DFT results

Compound	Symmetry	Theory	Result
Si$_3$H(NH$_2$)NCl$_7$	P1	r2SCAN+rVV10	conventional cell volume 325.1 Å³; number of atoms in the cell 15
CeRuAsN	P4/nmm	r2SCAN+rVV10	volume of the unit cell (8 atoms) 134.8 Å³; volume per atom 16.85 Å³